DFT results

When Al2OsLi [Fm-3m, no. 225] is calculated with r2SCAN, the volume of the unit cell is 216.8 Å³ and the number of atoms in the cell is 16.
When NaCl-type neodymium monosulfide is calculated with r2SCAN, the volume of the unit cell is 192.5 Å³ and the number of atoms in the cell is 8.
We ran PBEsol on IrSbSe [P21/c, no. 14] and found that its volume of the unit cell is 246.1 Å³ and its number of formula units Z is 4.
When ordered Ba0.5Sr0.5ZrO3 [P4/mmm, no. 123] is calculated with LDA, the volume of the unit cell (10 atoms) is 140.7 Å³.